Simulation summary

compound, symmetry, system, theory, remark, result, measured
Ni₁₂Ho₂P₇, "P6̄, #174", -, r²SCAN, -, "lightness (L*) 73; CIE a* 1; b* 6; CIE 1976 a,b chroma 6", -
CuPdNbTi, "P4mm, #99", -, r²SCAN, -, bulk modulus B 175 GPa, -
HfCoRbS₃, "P2₁/m, #11", -, r2SCAN shifted to the HSE06 gap, -, refractive index n at 3° from [100] (λ = 589 nm) 2.36; refractive index n for 589 nm light polarised almost normal to the a–b plane 2.55; refractive index at 589 nm for light polarized along b 2.99, -
CoFe₂LaC, "P4/mmm, #123", -, HSE06, doubtful: the cell isn't fully relaxed, V/N 15 Å³/atom, -
Ho on ZnTe(110), -, -, r2SCAN with HSE06 band edges, this method failed a lab check: a barrier's change between two contacts on one III–V crystal; this method failed a lab check: a barrier's change between two nitrides or other such compounds on Si or Ge; 4f levels left out, Schottky barrier height for electrons 0.48 eV; Schottky barrier height for holes 1.48 eV, -
NpLi₈Te₆, "R3̄, #148", -, r2SCAN+rVV10, -, energy above the convex hull 43 meV/atom; cohesive energy (E_coh) 3.33 eV atom⁻¹; density 4.71 g cm⁻³; spin-orbit-corrected formation energy per atom -1.133 eV atom⁻¹, -
schreibersite (NiFe₂P), -, -, r²SCAN, -, shear modulus 73 GPa; elastic modulus (E) 192 GPa, -
Li₄Na₂PSb, "Pmm2, #25", -, r²SCAN, -, min. optical phonon freq. at Γ (imag. as negative) 80.72 cm-1, -
Ca₅SrBa₆, "Cmmm, #65", -, r²SCAN, -, energy above the convex hull 22 meV/atom; cohesive energy (E_coh) 2.03 eV atom⁻¹; density 2.75 g cm⁻³, -
Be₂KB₃O₇, "C2/c, #15", -, r²SCAN, -, rms vibrational amplitude of B in the a direction at 298 K 0.073 Å; rms displacement of B along the b axis at 298 K 0.072 Å; square root of the c-axis mean-square displacement (MSD) of B at 298 K 0.108 Å; rms vibrational amplitude of O in the a direction at 298 K 0.078 Å; rms displacement of O along the b axis at 298 K 0.077 Å; square root of the c-axis mean-square displacement (MSD) of O at 298 K 0.131 Å, -
hexagonal La₂O₃, "P3̄m1, #164", hydrogen-oxygen pair (Hᵢ–Oᵢ), r²SCAN, -, transition level ε(+/-) measured from the VBM 0.98 eV, -
IrNiCaSi₂, "I4̄m2, #119", -, r²SCAN, -, Ca 3d PDOS at E_F (states/eV/Ca atom) 0.28; Ni 3d PDOS at E_F (states/eV/Ni atom) 0.48; Ir 5d PDOS at E_F (states/eV/Ir atom) 0.46; Si 3p PDOS at E_F (states/eV/Si atom) 0.28, -
In₂Ba₁₀N₃, "C2/m, #12", -, r2SCAN+rVV10, -, theoretical E_g 0.0 eV, -
UAg₃Ba₂S₆, "C2/m, #12", -, r2SCAN+rVV10 shifted to the HSE06 gap, -, principal refractive index at 589 nm (4° from b) 3.01; refractive index n at 14° from [100] (λ = 589 nm) 3.24; refractive index at 589 nm at 37° to the c axis 3.54, -
PuAc₂H₈, "Immm, #71", -, r²SCAN, -, formation energy -0.6 eV atom⁻¹, -
CoLaO₃, "Imma, #74", in the LaAlO₃ lattice, GGA-PBEsol, -, theoretical E_g 0.0 eV, unstrained CoLaO3 (R-3c): band gap = 0.3 eV